PBEsol predicts that Sr6Sb3O2 [#139] has a volume of the conventional unit cell of 642.4 Å³, a number of formula units Z of 2 and a volume per atom of 29.20 Å³.
r2SCAN predicts that fcc nickel has a volume of the conventional unit cell of 42.20 Å³ and a number of atoms in the cell of 4.
r2SCAN predicts that Ta2Nb2AsP3 [C2] has a volume of the conventional unit cell (16 atoms) of 259.8 Å³ and a volume per atom of 16.24 Å³.
PBEsol gives Ru3WO8 [#148] a volume of the conventional unit cell (hexagonal axes, 36 atoms) of 344.9 Å³.
PBE gives Li2(N3)Cl [P-4m2] a volume of the conventional unit cell of 100.4 Å³ and a number of atoms in the cell of 6.
MS-PBEl gives Ca7As3O2 [#139] a volume of the conventional unit cell (24 atoms) of 546.6 Å³ and a volume per atom of 22.77 Å³.
PBE gives Pb4SnSeTe4 [#160] a volume of the conventional unit cell (hexagonal axes) of 1014 Å³ and a number of formula units Z of 3.
PBEsol predicts that SrCuGa3 [I4mm] has a volume of the conventional unit cell (Z = 2) of 191.8 Å³.